Calculated properties

Task: estimate the r2SCAN meta-GGA result for S 2p core electrons in wurtz-stannite Ag2CdGeS4 (reference: 2H-TaS2, in space group 194).
Answer: binding energy below the valence band edge 161.49 eV, ΔBE 0.68 eV, initial-state term of the binding energy shift ΔEB 0.17 eV and screening correction to the initial-state core-level shift 0.51 eV

Task: estimate the r2SCAN meta-GGA result for C 1s core electrons in 3C-silicon carbide in F-43m, cubic (reference: graphite, in space group 194).
Answer: binding energy below the valence band edge 281.57 eV, ΔBE -2.83 eV, initial-state term of the binding energy shift ΔEB -2.73 eV and screening correction to the initial-state core-level shift -0.11 eV

Task: estimate the HSE06 hybrid DFT result for the S 2p3/2 core level of Ru2SeS3 in P21.
Answer: binding energy below the valence band edge 161.43 eV

Task: estimate the r²SCAN+U result for V 2p3/2 core electrons in MgV2O4 in I41/a, tetragonal.
Answer: binding energy below the valence band edge 514.63 eV